| Compound | Space group | Theory | Unit cell volume [Å³] | Number of atoms in the cell |
|---|---|---|---|---|
| chalcopyrite InCuSe₂ | I4̄2d, tetragonal | LDA | 378.2 | 16 |